[DFT (PBE)] Hf2Co (I4/mcm): unit cell volume = 216.8 Å³, number of atoms in the cell = 12
[PET-OMat-S (machine-learned potential)] Rb2Cu2HfTe4 (C222, orthorhombic): volume of the conventional unit cell (Z = 2) = 588.1 Å³